Calculations on the (211) surface of cubic HfO2 (Fm-3m) (ending in O (out of HfO2) over HfO (out of HfO2) and HfO2, from the bulk band edges) with r2SCAN yield a surface ionization potential (IP) of 7.6 eV.
With r2SCAN, we obtain for CaRuIrAs2 (I-4m2) an avg. Bader vol. (Ca) of 14.2 Å³, an avg. Bader vol. (Ru) of 18.0 Å³, an avg. Bader vol. (Ir) of 21.1 Å³ and an avg. Bader vol. (As) of 20.3 Å³.